Q: What does r2SCAN give for non-crystalline Ca0.64Ti0.26La0.1 (remark: a learned potential made the glass; the alloy has partly unmixed; this method failed its lab check)?
A: The total thermal conductivity (100 K) is 1.94 W/(m K), the total thermal conductivity (150 K) is 2.79 W/(m K), the total thermal conductivity (200 K) is 3.62 W/(m K), the total thermal conductivity (250 K) is 4.45 W/(m K), the total thermal conductivity (400 K) is 6.90 W/(m K) and the total thermal conductivity (500 K) is 8.52 W/(m K).

Q: What does r2SCAN give for non-crystalline W0.65Al0.06Si0.29 (remark: a learned potential made the glass; some cells are partly ordered; this method failed its lab check)?
A: The total thermal conductivity (600 K) is 8.66 W/(m K).